{"formula": "MnLi₂P₂O₇", "sg": "P2₁/c", "xc": "r²SCAN+U", "valence-band effective DOS at room temperature [per cm³]": 3.1e+20, "energy offset ΔE to the next same-spin valence band [eV]": 0.00, "absolute VBM↑–VBM↓ separation [eV]": 1.49}
{"formula": "Tb2O3", "sg": "Ia-3", "xc": "r2SCAN meta-GGA", "dimensionless Fröhlich coupling strength for electrons": 1.85, "electron-polaron binding energy Eb [meV]": 131, "polaronic electron mass [mₑ]": 0.72, "effective LO phonon energy ħω_LO [meV]": 69}